[DFT-PBEsol] BiScO3 in R3c, #161: conventional cell volume (hexagonal axes, 30 atoms) = 405.4 Å³, volume per atom = 13.51 Å³
[Tersoff (force field)] Ge3Si7 in R3m: conventional cell volume (hexagonal axes) = 623.1 Å³, number of atoms in the cell = 30